Simulation summary

Q: What does HSE give for NaZn(BH4)3 (space group P21/c)?
A: The theoretical band gap Eg is 7.1 eV.

Q: What does r²SCAN+rVV10 give for Sr5Sb2O2 (space group Ima2)?
A: The theoretical band gap Eg is 1.7 eV.

Q: What does N12-SX give for the (100) surface of NaBeP (space group P4/nmm) (11.2 Å film)?
A: The theoretical band gap Eg is 2.1 eV.

Task: estimate the HSE result for ordered Cd0.5Hg0.5Se (space group P3m1).
Answer: theoretical band gap Eg 0.6 eV